{"formula": "HgSiCl6", "sg": "R-3", "xc": "r2SCAN", "hole effective mass (harmonic mean over directions) [m_e]": 1.393}
{"formula": "rhombohedral Ag1 Cs3 K2 Sb2", "sg": "#166", "case": "(10-10) in-plane biaxial strain of -3.6%", "xc": "AM05", "remark": "doubtful", "hole effective mass (harmonic mean over directions) [m_e]": 1.059}
{"formula": "Li2ScGaTe4", "sg": "I-4", "xc": "HSE06", "remark": "doubtful", "hole effective mass (harmonic mean over directions) [m_e]": 1.043}
{"formula": "monoclinic Au1 Rh1 S2", "sg": "#13", "xc": "r2SCAN", "hole effective mass (harmonic mean over directions) [m_e]": 0.221, "Hill-averaged shear modulus GH [GPa]": 39.29, "E_Hill [GPa]": 105.8, "Poisson's ratio (Hill)": 0.347, "polycrystalline longitudinal elastic wave velocity vl [km/s]": 4.531}
{"formula": "trigonal Hg1 Se3 Te1 Zn3", "sg": "#156", "xc": "MN15-L", "hole effective mass (harmonic mean over directions) [m_e]": 0.260}
{"formula": "cubic Bi1 F6 Tl1", "sg": "#225", "case": "-2.4% strain applied along the [001] axis", "xc": "r2SCAN", "hole effective mass (harmonic mean over directions) [m_e]": 0.700, "strain energy [meV atom⁻¹]": 8.368, "stress along the uniaxial loading direction (positive for tension) [GPa]": -4.933}
{"formula": "carbon dioxide phase III", "xc": "r2SCAN+D3(BJ)", "hole effective mass (harmonic mean over directions) [m_e]": 2.820}
{"formula": "orthorhombic Br1 F3 Pd1 Tl2", "sg": "#38", "case": "shear strain of +6.75% between the [001] and [100] directions", "xc": "MS0", "remark": "doubtful", "hole effective mass (harmonic mean over directions) [m_e]": 2.222}
{"formula": "orthorhombic Al4 In1 P2 Sb3", "sg": "#44", "case": "uniaxially strained by +1.5% along [001], zero transverse strain", "xc": "PBEsol", "hole effective mass (harmonic mean over directions) [m_e]": 0.185, "strain energy [meV atom⁻¹]": 1.612, "stress along the uniaxial loading direction (positive for tension) [GPa]": 1.317}
{"formula": "rhombohedral Ge1 Se1 Sn1 Te1", "sg": "#160", "xc": "rVV10", "hole effective mass (harmonic mean over directions) [m_e]": 0.296, "Hill-averaged shear modulus GH [GPa]": 16.01, "E_Hill [GPa]": 41.61, "elastic stiffness constant C11 [GPa]": 76.24, "elastic stiffness constant C12 [GPa]": 21.93}
{"formula": "tetragonal Ge1 Pb3 S2 Se1 Te1", "sg": "#107", "xc": "SCAN+rVV10", "hole effective mass (harmonic mean over directions) [m_e]": 0.326}
{"formula": "rhombohedral sodium zirconium chloride", "sg": "#148", "case": "two-dimensional crystal, 2L", "xc": "r2SCAN+D3(BJ)", "hole effective mass (harmonic mean over directions) [m_e]": 4.968}
{"formula": "cubic Be1 Ca1 Ge1", "sg": "#216", "xc": "LDA", "hole effective mass (harmonic mean over directions) [m_e]": 0.357}
{"formula": "NaLaAuAs", "sg": "F-43m", "xc": "r2SCAN", "hole effective mass (harmonic mean over directions) [m_e]": 0.491}
{"formula": "orthorhombic Ca1 O6 Pd2 Sr1", "sg": "#38", "xc": "TASK", "remark": "doubtful", "hole effective mass (harmonic mean over directions) [m_e]": 2.198}
{"formula": "tetragonal Be1 Li2 Se4 Sn1", "sg": "#82", "xc": "PBEsol", "hole effective mass (harmonic mean over directions) [m_e]": 0.507, "Hill-averaged shear modulus GH [GPa]": 17.36, "E_Hill [GPa]": 45.26, "elastic stiffness constant C11 [GPa]": 54.28, "elastic stiffness constant C12 [GPa]": 25.30}